CuHg2InS4 (Pmn21), Hg vacancy / r2SCAN with HSE06 band edges / transition level (0/2−) above Ev: 0.24 eV / transition level (0/2−) below Ec: 0.48 eV
alpha-quartz silicon dioxide, cadmium-for-silicon substitution (Cd_Si) / r2SCAN with HSE06 band edges (remark: further charges may be stable) / double acceptor level (−/2−) above Ev: 4.31 eV / double acceptor level (−/2−) below Ec: 3.47 eV
monoclinic ZrO2 (P21/c), Nb on Zr's site / HSE / donor level (+/0) above Ev: 3.66 eV / donor level (+/0) below Ec: 1.60 eV / acceptor level (0/−) above Ev: 4.32 eV / acceptor level (0/−) below Ec: 0.93 eV
monoclinic hafnia, sulfur-for-oxygen substitution (S_O), Wyckoff 4e, x = 0.43, y = 0.17, z = 0.66 / HSE (remark: further charges may be stable) / transition level (4+/2+) above Ev: 1.51 eV / transition level (4+/2+) below Ec: 4.21 eV / transition level (2+/0) above Ev: 2.05 eV / transition level (2+/0) below Ec: 3.66 eV / transition level (0/2−) above Ev: 5.59 eV / transition level (0/2−) below Ec: 0.12 eV